{"formula": "Cs2 Cu1 Rb3 Sb2", "sg": "R-3m, #166", "xc": "r²SCAN+rVV10", "cell volume V (hexagonal axes) [Å³]": 964.8, "number of atoms in the cell": 24}
{"formula": "O6 Sr2 Ta1 Ti1", "sg": "P4/mmm, #123", "xc": "WC", "cell volume V [Å³]": 125.1, "number of formula units Z": 1, "volume per atom [Å³]": 12.51}
{"formula": "C1 Ir3 U5", "sg": "P63/mcm, #193", "xc": "r2SCAN meta-GGA", "unit-cell volume (18 atoms) [Å³]": 365.8}
{"formula": "Li3 O4 Os1", "sg": "P2/c, #13", "xc": "r2SCAN meta-GGA", "unit-cell volume (Z = 2) [Å³]": 144.2}